First-principles data

MnPt$_6$W (P4/mmm) by r2SCAN => W-site V$_{zz}$ 2.74 ×10²¹ V/m², electric field gradient asymmetry η at the tungsten nucleus 0.05, Mn-site V$_{zz}$ 1.33 ×10²¹ V/m², electric field gradient asymmetry η at the manganese nucleus 0.04, absolute value of eQV_zz/h at the manganese nucleus 10.6 MHz, highest Mn NQR frequency 3.17 MHz
CrCs$_2$H$_5$ (P4/mmm) by r2SCAN => Cs-site V$_{zz}$ -15.3 ×10²¹ V/m², electric field gradient asymmetry η at the cesium nucleus 0.60, absolute value of eQV_zz/h at the cesium nucleus 1.27 MHz, highest Cs NQR frequency 0.261 MHz, Cr-site V$_{zz}$ 10.4 ×10²¹ V/m², electric field gradient asymmetry η at the chromium nucleus 0.00
IrLa$_2$Mg$_4$Rh (Amm2) by r2SCAN => Rh-site V$_{zz}$ 12.0 ×10²¹ V/m², electric field gradient asymmetry η at the rhodium nucleus 0.51
Al$_2$TiV$_6$ (C2/m) by r2SCAN => Ti-site V$_{zz}$ 4.03 ×10²¹ V/m², electric field gradient asymmetry η at the titanium nucleus 0.56, absolute value of eQV_zz/h at the titanium nucleus 24.1 MHz, highest Ti NQR frequency 4.99 MHz, Al-site V$_{zz}$ 0.99 ×10²¹ V/m², electric field gradient asymmetry η at the aluminum nucleus 0.41